Simulation summary

Nd3Ga (Pm-3m)
functional: r²SCAN
reflectance (450 nm): 57 %
reflectance (550 nm): 68 %
reflectance (633 nm): 64 %
reflectance (650 nm): 64 %